MoNbPb<sub>2</sub>S<sub>4</sub> [P-6m2] / vdW-DF3-opt2 / net magnetic moment 0.00 μB/formula unit
Fe<sub>4</sub>ScV [P-3m1] / GGA-PBE (remark: another spin order may be lower) / net moment 4.09 μB/formula unit
IrMoO4 [P-421m] / GGA-PBE / magnetic moment 0.00 μB/formula unit
Pd<sub>4</sub>Y<sub>2</sub>Zn<sub>3</sub> [Cmce] / r2SCAN meta-GGA / net moment 0.00 μB/formula unit
HfMoO<sub>6</sub>Zn [Pbcn] / r2SCAN meta-GGA / total magnetic moment 0.00 μB/formula unit
rubidium nickel chloride (RbNiCl<sub>3</sub>) [Pm-3m] / r2SCAN+U+rVV10 / M<sub>tot</sub> 0.00 μB per formula unit
I<sub>2</sub>SeSn<sub>2</sub> [R-3m] / rev-vdW-DF2 / magnetic moment per formula unit 0.00 μB
Sr2AuAs [Fm-3m] / r2SCAN+rVV10 / net magnetic moment 0.00 μB/formula unit
B19 PdTi [Pmma] / vdW-DF2 / magnetic moment per formula unit 0.00 μB
AgNbO3 [Pbcm] / r2SCAN meta-GGA / magnetic moment 0.00 μB per formula unit
Hf<sub>5</sub>N<sub>4</sub> [C2/m] / r2SCAN meta-GGA / magnetic moment 0.00 μB/formula unit
Al<sub>2</sub>CuY [Cm] / r2SCAN meta-GGA / magnetic moment 0.00 μB per formula unit
Ca<sub>2</sub>Fe<sub>6</sub>O<sub>12</sub>Sr [P-6] / r2SCAN meta-GGA / net magnetic moment 0.00 μB/formula unit
Cu<sub>3</sub>PS<sub>2</sub>Se<sub>2</sub> [Pmn2<sub>1</sub>] / r2SCAN meta-GGA / M<sub>tot</sub> per f.u. 0.00 μ_B
Ga<sub>4</sub>Se<sub>4</sub>Si [I-4] / HSEsol / magnetic moment per formula unit 0.00 μB
BaMn3Ge2 [P63/mmc] / r2SCAN meta-GGA / magnetic moment per formula unit 3.63 μB
GaGeAs [Pmn21] / r2SCAN+rVV10 / net magnetic moment 0.00 μB per formula unit
FeGeHf [I4/mmm] / DFT-LDA / total magnetic moment per formula unit 1.36 μB
Au<sub>3</sub>La<sub>4</sub>Si<sub>3</sub>Zn<sub>4</sub> [Amm2] / r2SCAN meta-GGA / M<sub>tot</sub> per f.u. 0.00 μ_B
nickel niobate (NiNb<sub>2</sub>O<sub>6</sub>) [C2/m] / MVS (remark: other calculations of this phase find no net moment) / magnetic moment 2.00 μB per formula unit
IrK<sub>3</sub>O<sub>5</sub> [P3<sub>1</sub>21] / r2SCAN meta-GGA / magnetic moment 0.00 μB/formula unit
K<sub>2</sub>MnO<sub>13</sub>V<sub>4</sub> [I4mm] / PBE+U (remark: another spin order may be lower) / total magnetic moment 3.0 μB/formula unit
LaPb<sub>7</sub> [Fm-3m] / r2SCAN meta-GGA / total magnetic moment 0.00 μB/formula unit
CoNi3 [I4/mmm] / PBEsol+SOC / total magnetic moment per formula unit 3.49 μB
Cu<sub>3</sub>Ta<sub>4</sub> [P6/mmm] / r2SCAN meta-GGA / total spin moment per formula unit 0.00 μB
Ru<sub>3</sub>W [P-6m2] / r2SCAN meta-GGA / magnetic moment 0.00 μB per formula unit
As<sub>2</sub>CaGa<sub>2</sub> [R-3m] / r2SCAN+rVV10 / magnetic moment 0.00 μB/formula unit
Hf2Sn [I4/mcm] / r2SCAN meta-GGA / magnetic moment 0.00 μB per formula unit
K4CdO3 [Imm2] / r2SCAN+rVV10 / total magnetic moment 0.00 μB per formula unit
NbSbSe<sub>4</sub> [P3] / r2SCAN+rVV10 (remark: the magnetic order is undecided) / magnetic moment 0.88 μB per formula unit
InMnPd<sub>6</sub> [I4mm] / EV93 (remark: other calculations of this phase find no net moment) / total spin moment per formula unit 4.68 μB
NaCuTe [F-43m] / GGA-PBE / total magnetic moment 0.00 μB per formula unit